Simulation summary

crystal; space group; functional; result
YAuAl3; #107; r2SCAN meta-GGA; "V_zz at the Y nucleus 4.76 ×10²¹ V/m²; asymmetry parameter η of the Y EFG tensor 0.00"
Au2ZnAl; #8; r2SCAN meta-GGA; "V_zz at the Zn nucleus -2.86 ×10²¹ V/m²; asymmetry parameter η of the Zn EFG tensor 0.16; Zn quadrupolar coupling constant C_Q (absolute value) 8.43 MHz; Zn NQR frequency ν_NQR (highest line) 2.52 MHz; V_zz at the Al nucleus -1.22 ×10²¹ V/m²; asymmetry parameter η of the Al EFG tensor 0.39"
Sr4AuN2; #63; r2SCAN+rVV10; "V_zz at the N nucleus 0.77 ×10²¹ V/m²; asymmetry parameter η of the N EFG tensor 0.15; N quadrupolar coupling constant C_Q (absolute value) 0.382 MHz; N NQR frequency ν_NQR (highest line) 0.301 MHz"
Sr4Pd2Ag3; #12; r2SCAN meta-GGA; "V_zz at the Pd nucleus 8.38 ×10²¹ V/m²; asymmetry parameter η of the Pd EFG tensor 0.53; Pd quadrupolar coupling constant C_Q (absolute value) 134 MHz; Pd NQR frequency ν_NQR (highest line) 38.2 MHz"
TaNbMn2; #123; r2SCAN meta-GGA; "V_zz at the Ta nucleus 0.45 ×10²¹ V/m²; asymmetry parameter η of the Ta EFG tensor 0.00; Ta quadrupolar coupling constant C_Q (absolute value) 34.3 MHz; Ta NQR frequency ν_NQR (highest line) 7.36 MHz; V_zz at the Nb nucleus -0.18 ×10²¹ V/m²; asymmetry parameter η of the Nb EFG tensor 0.00"
Nd3Si2O8Cl; #15; r2SCAN meta-GGA; "V_zz at the Si nucleus -1.64 ×10²¹ V/m²; asymmetry parameter η of the Si EFG tensor 0.41; V_zz at the Cl nucleus -3.77 ×10²¹ V/m²; asymmetry parameter η of the Cl EFG tensor 0.28; Cl quadrupolar coupling constant C_Q (absolute value) 7.45 MHz; Cl NQR frequency ν_NQR (highest line) 3.78 MHz"
NbCoSi; #62; r2SCAN meta-GGA; "V_zz at the Nb nucleus -5.31 ×10²¹ V/m²; asymmetry parameter η of the Nb EFG tensor 0.42; Nb quadrupolar coupling constant C_Q (absolute value) 41.1 MHz; Nb NQR frequency ν_NQR (highest line) 6.75 MHz; V_zz at the Co nucleus 2.31 ×10²¹ V/m²; asymmetry parameter η of the Co EFG tensor 0.07"
Cd2OSe; Cmc21; r2SCAN meta-GGA; "V_zz at the O nucleus -1.36 ×10²¹ V/m²; asymmetry parameter η of the O EFG tensor 0.31; O quadrupolar coupling constant C_Q (absolute value) 0.843 MHz; O NQR frequency ν_NQR (highest line) 0.248 MHz; V_zz at the Se nucleus 8.02 ×10²¹ V/m²; asymmetry parameter η of the Se EFG tensor 0.72"
BaSr2GaO; #123; r2SCAN+rVV10; "V_zz at the O nucleus -0.74 ×10²¹ V/m²; asymmetry parameter η of the O EFG tensor 0.12; O quadrupolar coupling constant C_Q (absolute value) 0.459 MHz; O NQR frequency ν_NQR (highest line) 0.137 MHz"
La5NiRe3O16; #2; r2SCAN+U; "V_zz at the Ni nucleus 2.61 ×10²¹ V/m²; asymmetry parameter η of the Ni EFG tensor 0.08; Ni quadrupolar coupling constant C_Q (absolute value) 10.2 MHz; Ni NQR frequency ν_NQR (highest line) 5.12 MHz"
BaAu4Al8Si; #99; r2SCAN meta-GGA; "V_zz at the Ba nucleus 9.44 ×10²¹ V/m²; asymmetry parameter η of the Ba EFG tensor 0.00; Ba quadrupolar coupling constant C_Q (absolute value) 53.9 MHz; Ba NQR frequency ν_NQR (highest line) 26.9 MHz"
InSnF3; #8; r2SCAN+rVV10; "V_zz at the In nucleus -10.3 ×10²¹ V/m²; asymmetry parameter η of the In EFG tensor 0.45; In quadrupolar coupling constant C_Q (absolute value) 192 MHz; In NQR frequency ν_NQR (highest line) 31.5 MHz; V_zz at the Sn nucleus -21.5 ×10²¹ V/m²; asymmetry parameter η of the Sn EFG tensor 0.13"
Eu2InSbO7; #74; r2SCAN meta-GGA; "V_zz at the In nucleus 10.4 ×10²¹ V/m²; asymmetry parameter η of the In EFG tensor 0.62; In quadrupolar coupling constant C_Q (absolute value) 194 MHz; In NQR frequency ν_NQR (highest line) 31.3 MHz; V_zz at the Sb nucleus 11.7 ×10²¹ V/m²; asymmetry parameter η of the Sb EFG tensor 0.37"
Y2Mg17; #166; r2SCAN meta-GGA; "V_zz at the Y nucleus 0.80 ×10²¹ V/m²; asymmetry parameter η of the Y EFG tensor 0.00"
KAmW4O12; #123; r2SCAN+U; "V_zz at the K nucleus 0.31 ×10²¹ V/m²; asymmetry parameter η of the K EFG tensor 0.02; K quadrupolar coupling constant C_Q (absolute value) 0.453 MHz; K NQR frequency ν_NQR (highest line) 0.226 MHz; V_zz at the W nucleus -3.94 ×10²¹ V/m²; asymmetry parameter η of the W EFG tensor 0.33"
NaCoF3; Cmcm; r2SCAN+U; "V_zz at the Na nucleus 0.39 ×10²¹ V/m²; asymmetry parameter η of the Na EFG tensor 0.05; Na quadrupolar coupling constant C_Q (absolute value) 0.974 MHz; Na NQR frequency ν_NQR (highest line) 0.487 MHz; V_zz at the Co nucleus 9.33 ×10²¹ V/m²; asymmetry parameter η of the Co EFG tensor 0.70"